Computed values

| Compound | Theory | Remark | ΔEv (film relative to the substrate) [eV] | ΔEc (film relative to the substrate) [eV] |
|---|---|---|---|---|
| Fm-3m ThO2(111) on Fm-3m CeO2(111) | r2SCAN+rVV10 with HSE06 band edges | - | -0.0525 | 2.50 |
| I41/a SrMoO4 (001) with a Cmcm NaAlF4 (010) overlayer | r2SCAN+rVV10 with HSE06 band edges | - | -1.92 | 2.19 |
| P-4m2 AlInP2 (100) [zincblende (110)] with an I-42d AgInS2 (110) overlayer | r2SCAN+rVV10 with HSE06 band edges | not checked against measurements | -0.41 | -1.14 |
| P4/mmm K2PdCl4 (001) with an Ia-3 Sc2O3 (100) overlayer | r2SCAN+rVV10 with HSE06 band edges | - | 0.37 | 3.01 |
| Pnma MoO3 (100) with a Pnma Sb2Se3 (100) overlayer | r2SCAN+rVV10 with HSE06 band edges | - | 2.53 | 0.668 |
| Pmc21 InGaN2 (110) [wurtzite (10-10)] with a P42/mnm MgF2 (101) overlayer | r2SCAN+rVV10 with HSE06 band edges | - | -4.61 | 3.43 |
| Pbam Pb3O4 (100) with a Fm-3m BaTe (100) overlayer | r2SCAN+rVV10 with HSE06 band edges | - | 1.25 | 1.55 |
| P-3m1 Pr2O3 (0001) with a P63/mmc Al5C3N (0001) overlayer | r2SCAN+rVV10 with HSE06 band edges | 4f levels left out | 1.83 | -1.06 |
| I-42d ZnSnP2 (101) with an I-42d CuGaSe2 (101) overlayer, lattice match 2 | HSE | this method missed its lab check | -0.11 | -0.46 |
| Cmcm AgCuS (010) with a Fm-3m PbS (110) overlayer | r2SCAN+rVV10 with HSE06 band edges | - | 0.899 | 0.213 |
| Fd-3m Si (111) with a P-3m1 SnS2 (0001) overlayer, lattice match 3 | r2SCAN+rVV10 with HSE06 band edges | - | -0.940 | 0.227 |
| R-3m Bi2Te2Se (0001) with a R-3m Ba3P2O8 (0001) overlayer | r2SCAN+rVV10 with HSE06 band edges | - | -0.494 | 6.27 |